Q: What does DFT (r2SCAN) give for tetragonal CaAcOs2N4 (calcium actinium osmium nitride) in I4/mmm?
A: The ΔE_hull is 0.0 meV per atom, the atomisation energy per atom is 5.81 eV/atom, the electronic DOS g(EF) is 0.26 per eV per atom, the bare linear specific-heat coefficient γb is 4.96 mJ/(mol K²), the ρ_calc is 10.1 g/cc and the ΔEf with SOC is -0.674 eV/atom.